DFT results

When MgV4O10 (space group P-1) is calculated with r2SCAN+U with independent particles and r2SCAN+U's gap, at long wavelengths, the static birefringence Δn (IPA) is 0.319 and the index of refraction n(λ → ∞) at the independent-particle level is 2.39.
When Mg6NbO8 (space group Cmmm) is calculated with r2SCAN with independent particles and G0W0's gap, at long wavelengths, the static birefringence Δn (IPA) is 0.229 and the index of refraction n(λ → ∞) at the independent-particle level is 1.85.
We ran r2SCAN+rVV10 with independent particles and HSE06's gap, at long wavelengths on CaSn4Te5 (space group I4/mmm) and found that its static birefringence Δn (IPA) is 0.961 and its index of refraction n(λ → ∞) at the independent-particle level is 5.76.